{"formula": "CoNi7", "sg": "Fm-3m", "case": "(110) surface", "xc": "r²SCAN", "E_surf [J/m²]": 2.56}
{"formula": "AgH₄In₂O₆ (010) surface", "sg": "P1̄", "xc": "r2SCAN+rVV10", "E_surf [J/m²]": 1.02}
{"formula": "As₃PSi₂Zn₂ (111̄) surface", "sg": "C2", "xc": "r²SCAN", "E_surf [J/m²]": 0.81}
{"formula": "HfZrVN3", "sg": "Imm2", "case": "(010) surface, 6.7 Å film", "xc": "GGA-PBEsol", "E_surf [J/m²]": 1.49}
{"formula": "AgGaSe₄Zn₂ (102) surface", "sg": "I4̄2m", "xc": "r²SCAN", "E_surf [J/m²]": 0.39}
{"formula": "InPd₃Sr₂ (0001) surface", "sg": "R3̄m", "xc": "r²SCAN", "E_surf [J/m²]": 0.88}
{"formula": "Pt8Si3B", "sg": "Cm", "case": "(001) surface", "xc": "r²SCAN", "E_surf [J/m²]": 1.24}
{"formula": "LaCrAs2", "sg": "R-3m", "case": "(11-20) surface, 4.0 Å film", "xc": "WC", "remark": "doubtful: it includes the strain energy of another functional's geometry", "E_surf [J/m²]": 1.08}
{"formula": "Pd2Al", "sg": "Pnma", "case": "(100) surface, 8.1 Å film", "xc": "WC", "remark": "doubtful: it includes the strain energy of another functional's geometry", "E_surf [J/m²]": 1.93}
{"formula": "B₄Mn₃W (101) surface", "sg": "Pm", "xc": "r²SCAN", "E_surf [J/m²]": 2.75}
{"formula": "Al₅Mo₇N₁₄ (112) surface", "sg": "Cmcm", "xc": "GGA-PBEsol", "E_surf [J/m²]": 2.57}
{"formula": "Ge₂S₂Te (101̄) surface", "sg": "Cc", "xc": "r2SCAN+rVV10", "remark": "may be polar", "E_surf [J/m²]": 0.17}
{"formula": "AlCr₅ (101) surface", "sg": "P4/mmm", "case": "10.9 Å film", "xc": "PET-OMat-S (machine-learned potential)", "E_surf [J/m²]": 2.83}
{"formula": "Sc2NiSi2", "sg": "C2/m", "case": "(001) surface, ending in Sc over Si", "xc": "r²SCAN", "E_surf [J/m²]": 1.53}
{"formula": "Bi₂O₃ (101̄1) surface", "sg": "R3", "xc": "r²SCAN", "E_surf [J/m²]": 0.49}
{"formula": "Ru₂WZn (110) surface", "sg": "Fm3̄m", "xc": "r²SCAN", "E_surf [J/m²]": 2.75}
{"formula": "Cd₃Hg₂S₄Se (101) surface", "sg": "I4̄m2", "xc": "r2SCAN+rVV10", "E_surf [J/m²]": 0.53}
{"formula": "TlZnPO4", "sg": "P21", "case": "(100) surface, ending in Tl over O", "xc": "r²SCAN", "E_surf [J/m²]": 0.46}
{"formula": "HfTi4Bi4", "sg": "I4/m", "case": "(110) surface, ending in Bi over Ti", "xc": "r²SCAN", "E_surf [J/m²]": 0.45}
{"formula": "Ca₃Ga₂N₄ (101) surface", "sg": "C2/c", "case": "terminated by Ga over N", "xc": "r²SCAN", "E_surf [J/m²]": 1.05}
{"formula": "AlLuO₃ perovskite (100) surface", "case": "terminated by 2 O over Lu", "xc": "r²SCAN", "E_surf [J/m²]": 1.77}
{"formula": "Si₂Zr₃ (111) surface", "sg": "P4/mbm", "xc": "r²SCAN", "E_surf [J/m²]": 2.06}
{"formula": "Mn8Co13Sb8", "sg": "R3m", "case": "(10-11) surface", "xc": "r²SCAN", "E_surf [J/m²]": 1.67}
{"formula": "B₂CaH₁₄N₂ (001) surface", "sg": "Pbcn", "case": "terminated by H over H and N", "xc": "r2SCAN+rVV10", "E_surf [J/m²]": 0.17}